Crystal; Space group; Theory; Remark; Result
CdZnS2; P3m1, no. 156; PBE+D3; -; "conventional cell volume 89.68 Å³; number of formula units Z 1"
cubic ZnO2; -; BLYP; -; "conventional cell volume (12 atoms) 125.9 Å³; volume per atom 10.49 Å³"
TiAl4; I4/m, no. 87; EAM (force field); -; "conventional cell volume (Z = 2) 170.4 Å³; volume per atom 17.04 Å³"
KNbO3; Pm-3m; revTPSS; -; conventional cell volume (Z = 1) 64.50 Å³
PtAl4Ge; P4/mmm, no. 123; DFT-PBEsol; -; "conventional cell volume 106.5 Å³; number of atoms in the cell 6"
Cd3Zn3Se5Te; Cm, no. 8; DFT-PBEsol; -; "conventional cell volume (Z = 2) 627.3 Å³; volume per atom 26.14 Å³"
Sc4PtIr3; I4/mmm, no. 139; DFT-r2SCAN; -; conventional cell volume (Z = 2) 269.6 Å³
half-Heusler LuNiBi; F-43m, no. 216; DFT-PBE; -; "conventional cell volume 264.6 Å³; number of atoms in the cell 12"
RbAu3S2; P-3m1, no. 164; PBEsol+D3(BJ); doubtful: it relaxed to a cell whose proportions differ from the given one's by over 8%; conventional cell volume (Z = 1) 144.3 Å³
PdPb4; Ccce, no. 68; DFT-PBEsol; -; "conventional cell volume (20 atoms) 537.4 Å³; volume per atom 26.87 Å³"
CsBeAs; P63/mmc; DFT-PBEsol; -; "conventional cell volume 153.0 Å³; number of atoms in the cell 6"
HT-clinoenstatite MgSiO3; -; DFT-PBE; -; conventional cell volume (Z = 8) 419.0 Å³
MnFe3Al4; I4/mmm; DFT-r2SCAN; -; "conventional cell volume 205.0 Å³; number of atoms in the cell 16"
PbSnS2; Pmmn, no. 59; PET-OMAD-S (machine-learned potential); -; "conventional cell volume 197.2 Å³; number of formula units Z 2; volume per atom 24.65 Å³"
Ti2HfCN2; P3m1; PET-OMAD-S (machine-learned potential); -; "conventional cell volume 122.9 Å³; number of formula units Z 2"
NaAg3ZrS4; P-43m, no. 215; DFT-PBEsol; -; conventional cell volume (Z = 1) 218.6 Å³
In3Cu5O4; C2/m; DFT-PBE; -; conventional cell volume (24 atoms) 425.3 Å³
Y4AsP2Sb; Cmmm, no. 65; DFT-r2SCAN; -; "conventional cell volume 401.7 Å³; number of formula units Z 2"
Cd6SSe5; P31m, no. 157; DFT-PBEsol; -; "conventional cell volume 330.3 Å³; number of atoms in the cell 12"
alpha-PbO2-type MnF2; -; r²SCAN+rVV10; -; "conventional cell volume (Z = 4) 150.7 Å³; volume per atom 12.56 Å³"
ScRuAl3; Pm-3m, no. 221; DFT-r2SCAN; -; conventional cell volume (Z = 3) 241.9 Å³
pyrochlore Yb2Ti2O7; -; LAK; -; "conventional cell volume 1028 Å³; number of atoms in the cell 88"
Na5F4Br; I4/m; PET-MAD-S 1.6 (machine-learned potential); -; "conventional cell volume (20 atoms) 305.0 Å³; volume per atom 15.25 Å³"
Ti8ON3; C2/m, no. 12; DFT-PBEsol; -; "conventional cell volume 288.5 Å³; number of atoms in the cell 24"